Simulation summary

sodium iron tin oxide NaFeSnO4 (Pnma) by r²SCAN+U -> volume of the conventional unit cell 318.4 Å³, number of formula units Z 4
CdSeO3·H2O (Ama2) by r²SCAN+D4 -> volume of the conventional unit cell 393.0 Å³, number of formula units Z 4, volume per atom 12.28 Å³
intermetallic Nb2V3Fe (R-3m) by SevenNet-0 (machine-learned potential) -> volume of the conventional unit cell (hexagonal axes, 18 atoms) 262.5 Å³
iridium platinum silicide IrPtSi (F-43m) by PET-OMAD-S (machine-learned potential) -> volume of the conventional unit cell (12 atoms) 176.9 Å³, volume per atom 14.74 Å³